DFT results

cubic perovskite SrSiO3, C replacing O, under the most favorable growth conditions for the defect / r2SCAN with HSE06 band edges (remark: further charges may be stable) / formation energy at the VBM for charge state +4: -4.15 eV / formation energy at the VBM for charge state +1: 2.50 eV / formation energy at the VBM for charge state 0: 3.97 eV / formation energy at the VBM for charge state -1: 7.53 eV / formation energy at the VBM for charge state -2: 11.95 eV
ordered AgIn0.5Ga0.5S2 (I-4, No. 82), N replacing S, under the most favorable growth conditions for the defect / r2SCAN with HSE06 band edges / formation energy at the VBM for charge state +2: 3.74 eV / formation energy at the VBM for charge state +1: 4.07 eV / formation energy at the VBM for charge state 0: 3.30 eV / formation energy at the VBM for charge state -1: 4.07 eV